We ran PET-OMAD-S (machine-learned potential) on AuAg2In [P-3m1] and found that its absolute entropy at 298.15 K is 180.36 J/(mol K).

When RbYTe<sub>2</sub> [#194] (element: Rb) is calculated with a learned potential, harmonic, on a structure that the potential relaxed and DFT didn't, the edge ratio ν<sub>high</sub>/ν<sub>low</sub> of the lowest-lying vibrational band gap predicted by an ML potential (1 for a gapless spectrum) is 1, the zero-point energy from a machine-learned potential is 18.6 meV atom⁻¹, the vibrational entropy at 298 K from a machine-learning potential is 182.4 J/(mol K), the average vibrational frequency of Rb from a machine-learning potential is 77 cm⁻¹ and the √⟨u²⟩ per Cartesian direction for Rb at T = 298 K (machine-learned force field) is 0.138 Å.

We ran PBEsol+DMFT at 600 K on Li<sub>3</sub>Cu<sub>2</sub>O<sub>4</sub> [#12] (double counting: following, kelvin: 600) and found that its share of the density of states projected onto magnetic ions at the poorer gap edge in dynamical mean-field theory (0 if there is no gap or a wide band sets it) is 0.0 % and its electronic heat capacity coefficient by DMFT is 30.6 mJ/(mol K²).

When B<sub>8</sub>Se<sub>6</sub>S<sub>9</sub> [#176] is calculated with r²SCAN+rVV10, harmonic, at constant volume, the lattice specific heat at 298 K in the harmonic approximation (r2SCAN) is 426 J/(mol K).

When KInTe<sub>2</sub> [#140] is calculated with PET-OMAD-S (machine-learned potential), the absolute entropy at 298.15 K is 190.76 J/(mol K).

When B2 LaMg [Pm-3m] is calculated with PBEsol with the coupling to phonons, the γ is 7.80 mJ/(mol K²). Experimentally, it has a Sommerfeld coefficient of 6.8 mJ/(mol K²) (specific heat).

When LaMg2 [P63/mmc] is calculated with r²SCAN with the coupling to phonons, the Sommerfeld constant γ from r2SCAN is 12.74 mJ/(mol K²). Measurements on LaMg2 (Fd-3m) find a Sommerfeld coefficient of 12.69 mJ/(mol K²).

When BaSr<sub>2</sub>S<sub>3</sub> [#194] is calculated with PET-MAD, harmonic, on a structure that the potential relaxed and DFT didn't, the edge ratio ν<sub>high</sub>/ν<sub>low</sub> of the lowest-lying vibrational band gap predicted by an ML potential (1 for a gapless spectrum) is 1, the zero-point energy from a machine-learned potential is 28.0 meV atom⁻¹ and the vibrational entropy at 298 K from a machine-learning potential is 214.2 J/(mol K).